{"compound": "Al4Si3O12", "space_group": "I4_122", "method": "r2SCAN meta-GGA", "calculated density [g cm⁻³]": 3.59, "decomposition energy (negative if stable) [meV atom⁻¹]": 99, "cohesive energy per atom [eV/atom]": 6.37}
{"compound": "amorphous Te52S35Ge13", "method": "r2SCAN+rVV10", "remark": "a learned potential made the glass", "mass density (ρ) [g cm⁻³]": 4.525, "modulus of elasticity in tension [GPa]": 18.364, "average coordination number": 2.363, "average distance between bonded atoms [angstrom]": 2.511, "energy of formation ΔEf [eV/atom]": -0.027}
{"compound": "Ta5S2", "space_group": "I4/mmm", "method": "optB88-vdW", "calculated density [g cm⁻³]": 13.23, "decomposition energy (negative if stable) [meV atom⁻¹]": 38, "density of states at the Fermi energy [per eV per atom]": 0.47}
{"compound": "Ba2CrNbSO5", "space_group": "I4mm", "method": "r2SCAN meta-GGA", "remark": "not the ground state", "calculated density [g cm⁻³]": 5.978, "⟨dNN⟩ [angstrom]": 2.198, "a [angstrom]": 5.755, "unit-cell edge length c [angstrom]": 8.918, "mean bond length at the O site for 2-fold coordination [angstrom]": 2.046, "mean bond length at the S site for 2-fold coordination [angstrom]": 2.401}
{"compound": "CoGeSi", "space_group": "P21/m", "method": "DFT (PBEsol)", "calculated density [g cm⁻³]": 6.616, "⟨dNN⟩ [angstrom]": 2.324, "a [angstrom]": 4.621, "unit-cell parameter b [angstrom]": 3.871, "unit-cell edge length c [angstrom]": 4.765, "lattice parameter β (conventional cell) [deg]": 109.9}
{"compound": "LuAu2In2", "space_group": "I4/mmm", "method": "r2SCAN meta-GGA", "calculated density [g cm⁻³]": 11.93, "⟨dNN⟩ [angstrom]": 2.828, "a [angstrom]": 4.141, "unit-cell edge length c [angstrom]": 12.96, "average distance from the Lu site to its 16 nearest neighbors [angstrom]": 3.529}
{"compound": "HfS3", "space_group": "P21/m", "method": "r2SCAN+rVV10", "calculated density [g cm⁻³]": 5.58, "decomposition energy (negative if stable) [meV atom⁻¹]": -39, "cohesive energy per atom [eV/atom]": 5.37, "observed": "density = 5.7 g/cm³"}
{"compound": "Cs2SrZn2Se3S", "space_group": "Cm", "method": "r2SCAN meta-GGA", "calculated density [g cm⁻³]": 4.529, "⟨dNN⟩ [angstrom]": 2.754, "a [angstrom]": 16.27, "unit-cell parameter b [angstrom]": 4.243, "unit-cell edge length c [angstrom]": 8.521, "lattice parameter β (conventional cell) [deg]": 110.1}
{"compound": "Hf26N35", "space_group": "C2/m", "method": "r2SCAN meta-GGA", "calculated density [g cm⁻³]": 10.54, "decomposition energy (negative if stable) [meV atom⁻¹]": 56, "cohesive energy per atom [eV/atom]": 7.27, "density of states at the Fermi energy [per eV per atom]": 0.19}
{"compound": "Mn4CoPd3", "space_group": "Im-3m", "method": "r2SCAN meta-GGA", "calculated density [g cm⁻³]": 8.67, "decomposition energy (negative if stable) [meV atom⁻¹]": 97, "cohesive energy per atom [eV/atom]": 4.10, "density of states at the Fermi energy [per eV per atom]": 0.28}
{"compound": "Zr15TaO32", "space_group": "I222", "method": "r2SCAN meta-GGA", "calculated density [g cm⁻³]": 6.33, "decomposition energy (negative if stable) [meV atom⁻¹]": 44, "cohesive energy per atom [eV/atom]": 7.48}
{"compound": "W3Mo5", "space_group": "Im-3m", "method": "r2SCAN meta-GGA", "calculated density [g cm⁻³]": 13.54, "⟨dNN⟩ [angstrom]": 2.738, "a [angstrom]": 6.324, "average distance from the W site to its 8 nearest neighbors [angstrom]": 2.738}
{"compound": "amorphous Se86P14", "method": "r2SCAN+rVV10", "remark": "a learned potential made the glass", "mass density (ρ) [g cm⁻³]": 4.04}
{"compound": "ScIr3B2", "space_group": "P6/mmm", "method": "DFT (PBEsol)", "calculated density [g cm⁻³]": 14.01, "decomposition energy (negative if stable) [meV atom⁻¹]": 58, "density of states at the Fermi energy [per eV per atom]": 0.27}
{"compound": "tetragonal cobalt(II) selenide", "method": "r2SCAN+rVV10", "calculated density [g cm⁻³]": 6.19, "decomposition energy (negative if stable) [meV atom⁻¹]": 104, "cohesive energy per atom [eV/atom]": 4.02, "density of states at the Fermi energy [per eV per atom]": 0.74, "observed": "CoSe (NiAs type, P63/mmc): density = 7.65 g/cm³; CoSe (P63/mmc): cohesive energy = 721 kJ/mol (heats of formation)"}
{"compound": "NbCuSi2", "space_group": "P4/nmm", "method": "r2SCAN meta-GGA", "calculated density [g cm⁻³]": 6.32, "decomposition energy (negative if stable) [meV atom⁻¹]": -34, "cohesive energy per atom [eV/atom]": 5.37, "density of states at the Fermi energy [per eV per atom]": 0.15}
{"compound": "Ru3Rh", "space_group": "Pm-3m", "method": "r2SCAN meta-GGA", "calculated density [g cm⁻³]": 12.42, "cohesive energy per atom [eV/atom]": 6.00, "density of states at the Fermi energy [per eV per atom]": 0.844}
{"compound": "amorphous P2O5/La2O3-doped Al2O3 (15 mol% P2O5 and 8 mol% La2O3)", "method": "r2SCAN+rVV10", "remark": "a learned potential made the glass", "mass density (ρ) [g cm⁻³]": 3.367, "modulus of elasticity in tension [GPa]": 119.472, "average cation coordination number": 4.675, "average distance between bonded atoms [angstrom]": 1.857, "energy of formation ΔEf [eV/atom]": -3.137}
{"compound": "Y2CuS", "space_group": "Cmcm", "method": "r2SCAN+rVV10", "calculated density [g cm⁻³]": 5.32, "decomposition energy (negative if stable) [meV atom⁻¹]": -13, "cohesive energy per atom [eV/atom]": 5.27, "density of states at the Fermi energy [per eV per atom]": 0.50}
{"compound": "NiPd4In", "space_group": "Cmmm", "method": "r2SCAN meta-GGA", "calculated density [g cm⁻³]": 11.08, "⟨dNN⟩ [angstrom]": 2.705, "a [angstrom]": 4.009, "unit-cell parameter b [angstrom]": 11.18, "unit-cell edge length c [angstrom]": 4.007, "average distance from the Ni site to its 12 nearest neighbors [angstrom]": 2.748}
{"compound": "orthorhombic lanthanum chromite", "method": "r2SCAN meta-GGA", "calculated density [g cm⁻³]": 6.76, "decomposition energy (negative if stable) [meV atom⁻¹]": -128, "cohesive energy per atom [eV/atom]": 6.37, "observed": "density = 6.74 g/cm³ (perovskite)"}
{"compound": "CuNi2Se6", "space_group": "Pbca", "method": "r2SCAN meta-GGA", "calculated density [g cm⁻³]": 6.53, "decomposition energy (negative if stable) [meV atom⁻¹]": 2, "cohesive energy per atom [eV/atom]": 3.41, "density of states at the Fermi energy [per eV per atom]": 0.31}
{"compound": "Ti3Re2NiCu3", "space_group": "I4mm", "method": "r2SCAN meta-GGA", "calculated density [g cm⁻³]": 10.41, "decomposition energy (negative if stable) [meV atom⁻¹]": 92, "cohesive energy per atom [eV/atom]": 5.25, "density of states at the Fermi energy [per eV per atom]": 0.70}
{"compound": "Ba3AsP2", "space_group": "P-62m", "method": "r2SCAN+rVV10", "calculated density [g cm⁻³]": 4.46, "decomposition energy (negative if stable) [meV atom⁻¹]": 24, "cohesive energy per atom [eV/atom]": 4.06}